Calculated properties

YTiGa (space group P4/nmm)
functional: DFT (r2SCAN)
formation energy: -0.50 eV per atom